Formula & Symmetry & Functional & Result \\
\hline
Ca$_{3}$Mn$_{3}$N$_{5}$ & P$\bar{1}$ & r2SCAN shifted to the HSE06 gap & refractive index at 589 nm (at 59° from b) 1.89; refractive index at 589 nm (at 30° from a) 3.05; refractive index at 589 nm (at 28° from c) 3.56 \\
FeZrF$_{6}$ & Immm & r2SCAN+U shifted to the HSE06 gap & refractive index at 589 nm (along a) 1.47; refractive index at 589 nm (along b) 1.47; refractive index at 589 nm (along c) 1.48 \\